{"formula": "PbNaK2F8", "sg": "P2/m", "xc": "r2SCAN meta-GGA", "number of 3p electrons per potassium atom in filled states": 6.0, "centroid of the occupied K 3p PDOS (E_VBM = 0) [eV]": -9.03, "number of 6s electrons per lead atom in filled states": 0.8, "centroid of the occupied Pb 6s PDOS (E_VBM = 0) [eV]": -5.64, "number of 6p electrons per lead atom in filled states": 0.7, "centroid of the occupied Pb 6p PDOS (E_VBM = 0) [eV]": -2.52}
{"formula": "HfZr3Co2", "sg": "Fmm2", "xc": "r2SCAN meta-GGA", "number of 5d electrons per hafnium atom in filled states": 3.0, "normalized first moment of the occupied Hf 5d projected density of states about EF [eV]": -1.82, "number of 4d electrons per zirconium atom in filled states": 3.1, "normalized first moment of the occupied Zr 4d projected density of states about EF [eV]": -1.79, "number of 3d electrons per cobalt atom in filled states": 7.8, "normalized first moment of the occupied Co 3d projected density of states about EF [eV]": -2.15}
{"formula": "Al5Ag5La2", "sg": "Pmmm", "xc": "r2SCAN meta-GGA", "number of 3p electrons per aluminum atom in filled states": 2.4, "normalized first moment of the occupied Al 3p projected density of states about EF [eV]": -3.06}
{"formula": "C14H10FNO2", "sg": "P-1", "xc": "r2SCAN+rVV10", "number of 2p electrons per nitrogen atom in filled states": 3.7, "centroid of the occupied N 2p PDOS (E_VBM = 0) [eV]": -5.57, "number of 2p electrons per fluorine atom in filled states": 5.3, "centroid of the occupied F 2p PDOS (E_VBM = 0) [eV]": -6.35}
{"formula": "AcCaNaCl6", "sg": "P-31c", "xc": "r2SCAN+rVV10", "number of 6d electrons per actinium atom in filled states": 1.5, "number of 5f electrons per actinium atom in filled states": 0.4, "centroid of the occupied Ac 5f PDOS (E_VBM = 0) [eV]": -1.04, "number of 3p electrons per chlorine atom in filled states": 5.6, "centroid of the occupied Cl 3p PDOS (E_VBM = 0) [eV]": -1.12}
{"formula": "ZnBaO2", "sg": "Cmcm", "xc": "r2SCAN meta-GGA", "number of 5p electrons per barium atom in filled states": 5.9, "centroid of the occupied Ba 5p PDOS (E_VBM = 0) [eV]": -11.10, "number of 3d electrons per zinc atom in filled states": 9.9, "centroid of the occupied Zn 3d PDOS (E_VBM = 0) [eV]": -4.99, "number of 2p electrons per oxygen atom in filled states": 5.4, "centroid of the occupied O 2p PDOS (E_VBM = 0) [eV]": -1.88}
{"formula": "AgCsPS3", "sg": "C2/m", "xc": "r2SCAN+rVV10", "number of 5p electrons per cesium atom in filled states": 6.0, "centroid of the occupied Cs 5p PDOS (E_VBM = 0) [eV]": -7.20, "number of 4d electrons per silver atom in filled states": 9.8, "centroid of the occupied Ag 4d PDOS (E_VBM = 0) [eV]": -3.29, "number of 3p electrons per phosphorus atom in filled states": 2.9, "number of 3p electrons per sulfur atom in filled states": 4.7}
{"formula": "C14H18Cl4MoN2", "sg": "C2/m", "xc": "r2SCAN+rVV10", "number of 2p electrons per carbon atom in filled states": 2.9, "centroid of the occupied C 2p PDOS (E_VBM = 0) [eV]": -5.11, "number of 3p electrons per chlorine atom in filled states": 5.4, "centroid of the occupied Cl 3p PDOS (E_VBM = 0) [eV]": -2.66}
{"formula": "Na3Pd5F12", "sg": "C2/m", "xc": "r2SCAN meta-GGA", "number of 4d electrons per palladium atom in filled states": 8.5, "normalized first moment of the occupied Pd 4d projected density of states about EF [eV]": -2.44, "number of 2p electrons per fluorine atom in filled states": 5.6, "normalized first moment of the occupied F 2p projected density of states about EF [eV]": -5.63}
{"formula": "Ga4NiGd", "sg": "Cmcm", "xc": "r2SCAN meta-GGA", "number of 5d electrons per gadolinium atom in filled states": 2.4, "normalized first moment of the occupied Gd 5d projected density of states about EF [eV]": -2.91, "number of 4f electrons per gadolinium atom in filled states": 7.1, "normalized first moment of the occupied Gd 4f projected density of states about EF [eV]": -5.39, "number of 3d electrons per nickel atom in filled states": 8.9, "normalized first moment of the occupied Ni 3d projected density of states about EF [eV]": -2.41}
{"formula": "Ga5FeSc", "sg": "P4/mmm", "xc": "r2SCAN meta-GGA", "number of 4p electrons per gallium atom in filled states": 2.1, "normalized first moment of the occupied Ga 4p projected density of states about EF [eV]": -3.90}
{"formula": "SnPd2Ca", "sg": "R-3m", "xc": "r2SCAN meta-GGA", "number of 4d electrons per palladium atom in filled states": 9.5, "normalized first moment of the occupied Pd 4d projected density of states about EF [eV]": -3.02, "number of 5s electrons per tin atom in filled states": 1.5, "normalized first moment of the occupied Sn 5s projected density of states about EF [eV]": -7.81, "number of 5p electrons per tin atom in filled states": 3.1, "normalized first moment of the occupied Sn 5p projected density of states about EF [eV]": -2.88}
{"formula": "C14H17ClN2OS2", "sg": "P-1", "xc": "r2SCAN+rVV10", "number of 2p electrons per carbon atom in filled states": 2.8, "centroid of the occupied C 2p PDOS (E_VBM = 0) [eV]": -5.27, "number of 1s electrons per hydrogen atom in filled states": 0.7, "centroid of the occupied H 1s PDOS (E_VBM = 0) [eV]": -5.74, "number of 2p electrons per oxygen atom in filled states": 4.6, "centroid of the occupied O 2p PDOS (E_VBM = 0) [eV]": -3.43}
{"formula": "In3Ag4Sc2", "sg": "P-3m1", "xc": "r2SCAN meta-GGA", "number of 5p electrons per indium atom in filled states": 2.6, "normalized first moment of the occupied In 5p projected density of states about EF [eV]": -3.13}
{"formula": "CuNiGeS4", "sg": "Imma", "xc": "r2SCAN meta-GGA", "number of 4p electrons per germanium atom in filled states": 2.2, "number of 3p electrons per sulfur atom in filled states": 4.6, "normalized first moment of the occupied S 3p projected density of states about EF [eV]": -3.89}
{"formula": "Pd8MgCa3", "sg": "R3m", "xc": "r2SCAN meta-GGA", "number of 4d electrons per palladium atom in filled states": 9.5, "normalized first moment of the occupied Pd 4d projected density of states about EF [eV]": -2.80}
{"formula": "SnNb", "sg": "Cmcm", "xc": "r2SCAN meta-GGA", "number of 4d electrons per niobium atom in filled states": 4.4, "normalized first moment of the occupied Nb 4d projected density of states about EF [eV]": -1.71, "number of 5s electrons per tin atom in filled states": 1.3, "normalized first moment of the occupied Sn 5s projected density of states about EF [eV]": -7.43, "number of 5p electrons per tin atom in filled states": 2.6, "normalized first moment of the occupied Sn 5p projected density of states about EF [eV]": -2.76}
{"formula": "C8H12FeN2O4S", "sg": "Pmc21", "xc": "r2SCAN+rVV10", "number of 2p electrons per nitrogen atom in filled states": 3.9, "centroid of the occupied N 2p PDOS (E_VBM = 0) [eV]": -7.13, "number of 1s electrons per hydrogen atom in filled states": 0.6, "centroid of the occupied H 1s PDOS (E_VBM = 0) [eV]": -7.35, "number of 3d electrons per iron atom in filled states": 6.2, "centroid of the occupied Fe 3d PDOS (E_VBM = 0) [eV]": -2.98}
{"formula": "Cu2BiLiO4", "sg": "P4/nmm", "xc": "r2SCAN+U", "number of 2p electrons per oxygen atom in filled states": 5.1, "centroid of the occupied O 2p PDOS (E_VBM = 0) [eV]": -3.02}
{"formula": "RbFr2SiF7", "sg": "Cmmm", "xc": "r2SCAN meta-GGA", "number of 4p electrons per rubidium atom in filled states": 6.0, "centroid of the occupied Rb 4p PDOS (E_VBM = 0) [eV]": -8.62, "number of 3p electrons per silicon atom in filled states": 0.6, "centroid of the occupied Si 3p PDOS (E_VBM = 0) [eV]": -5.55, "number of 2p electrons per fluorine atom in filled states": 5.7, "centroid of the occupied F 2p PDOS (E_VBM = 0) [eV]": -3.07}
{"formula": "Ga3Ir4TiLa2", "sg": "P-4m2", "xc": "r2SCAN meta-GGA", "number of 5d electrons per iridium atom in filled states": 8.0, "normalized first moment of the occupied Ir 5d projected density of states about EF [eV]": -2.75, "number of 4s electrons per gallium atom in filled states": 1.2, "normalized first moment of the occupied Ga 4s projected density of states about EF [eV]": -7.19, "number of 4p electrons per gallium atom in filled states": 2.2, "normalized first moment of the occupied Ga 4p projected density of states about EF [eV]": -3.28}
{"formula": "Ta3AsS3", "sg": "P63/m", "xc": "r2SCAN meta-GGA", "number of 3p electrons per sulfur atom in filled states": 4.4, "normalized first moment of the occupied S 3p projected density of states about EF [eV]": -4.59}
{"formula": "AlIn2BiS6", "sg": "C2/c", "xc": "r2SCAN+rVV10", "number of 6s electrons per bismuth atom in filled states": 2.0, "centroid of the occupied Bi 6s PDOS (E_VBM = 0) [eV]": -9.77, "number of 6p electrons per bismuth atom in filled states": 2.1, "number of 5s electrons per indium atom in filled states": 0.9, "centroid of the occupied In 5s PDOS (E_VBM = 0) [eV]": -6.19, "number of 5p electrons per indium atom in filled states": 1.5}
{"formula": "Sn3RuLa5", "sg": "P63/mcm", "xc": "r2SCAN meta-GGA", "number of 5d electrons per lanthanum atom in filled states": 2.0, "normalized first moment of the occupied La 5d projected density of states about EF [eV]": -1.63, "number of 4f electrons per lanthanum atom in filled states": 0.2, "normalized first moment of the occupied La 4f projected density of states about EF [eV]": -1.12, "number of 4d electrons per ruthenium atom in filled states": 7.4, "normalized first moment of the occupied Ru 4d projected density of states about EF [eV]": -1.77}
{"formula": "LaMnPdSi2", "sg": "I-4m2", "xc": "r2SCAN meta-GGA", "number of 5d electrons per lanthanum atom in filled states": 2.3, "normalized first moment of the occupied La 5d projected density of states about EF [eV]": -2.69, "number of 4f electrons per lanthanum atom in filled states": 0.2, "normalized first moment of the occupied La 4f projected density of states about EF [eV]": -2.03, "number of 3d electrons per manganese atom in filled states": 5.5, "normalized first moment of the occupied Mn 3d projected density of states about EF [eV]": -3.18}
{"formula": "TiPt5Zn4", "sg": "P4/mmm", "xc": "r2SCAN meta-GGA", "number of 3d electrons per titanium atom in filled states": 2.8, "normalized first moment of the occupied Ti 3d projected density of states about EF [eV]": -2.46, "number of 5d electrons per platinum atom in filled states": 9.2, "normalized first moment of the occupied Pt 5d projected density of states about EF [eV]": -3.64, "number of 3d electrons per zinc atom in filled states": 10, "normalized first moment of the occupied Zn 3d projected density of states about EF [eV]": -7.48}
{"formula": "C20H13Br2P", "sg": "P-1", "xc": "r2SCAN+rVV10", "number of 2p electrons per carbon atom in filled states": 3.1, "number of 1s electrons per hydrogen atom in filled states": 0.7, "centroid of the occupied H 1s PDOS (E_VBM = 0) [eV]": -5.79, "number of 3p electrons per phosphorus atom in filled states": 2.9, "number of 4p electrons per bromine atom in filled states": 5.1, "centroid of the occupied Br 4p PDOS (E_VBM = 0) [eV]": -2.61}
{"formula": "C18H10Cr2O6", "sg": "P21/c", "xc": "r2SCAN+rVV10", "number of 3d electrons per chromium atom in filled states": 5.2, "centroid of the occupied Cr 3d PDOS (E_VBM = 0) [eV]": -1.40, "number of 1s electrons per hydrogen atom in filled states": 0.7, "centroid of the occupied H 1s PDOS (E_VBM = 0) [eV]": -6.73, "number of 2p electrons per carbon atom in filled states": 2.6, "centroid of the occupied C 2p PDOS (E_VBM = 0) [eV]": -5.64}
{"formula": "Y2Na2B2TeO10", "sg": "P21/c", "xc": "r2SCAN meta-GGA", "number of 5p electrons per tellurium atom in filled states": 1.3, "centroid of the occupied Te 5p PDOS (E_VBM = 0) [eV]": -5.45, "number of 2p electrons per oxygen atom in filled states": 5.0, "centroid of the occupied O 2p PDOS (E_VBM = 0) [eV]": -2.28}
{"formula": "Sn3CuPd4Sr2", "sg": "P-4m2", "xc": "r2SCAN meta-GGA", "number of 4d electrons per palladium atom in filled states": 9.4, "normalized first moment of the occupied Pd 4d projected density of states about EF [eV]": -3.19, "number of 3d electrons per copper atom in filled states": 9.8, "normalized first moment of the occupied Cu 3d projected density of states about EF [eV]": -2.25, "number of 5s electrons per tin atom in filled states": 1.5, "normalized first moment of the occupied Sn 5s projected density of states about EF [eV]": -7.59}
{"formula": "InBi3Ba4O12", "sg": "Im-3m", "xc": "r2SCAN meta-GGA", "number of 5p electrons per barium atom in filled states": 5.9, "normalized first moment of the occupied Ba 5p projected density of states about EF [eV]": -12.65, "number of 6s electrons per bismuth atom in filled states": 1.2, "normalized first moment of the occupied Bi 6s projected density of states about EF [eV]": -9.50, "number of 6p electrons per bismuth atom in filled states": 1.1, "normalized first moment of the occupied Bi 6p projected density of states about EF [eV]": -5.55}
{"formula": "Al3Cu2Hf2", "sg": "Cmcm", "xc": "r2SCAN meta-GGA", "number of 5d electrons per hafnium atom in filled states": 3.3, "normalized first moment of the occupied Hf 5d projected density of states about EF [eV]": -2.11, "number of 3d electrons per copper atom in filled states": 9.7, "normalized first moment of the occupied Cu 3d projected density of states about EF [eV]": -3.47, "number of 3p electrons per aluminum atom in filled states": 2.3, "normalized first moment of the occupied Al 3p projected density of states about EF [eV]": -3.15}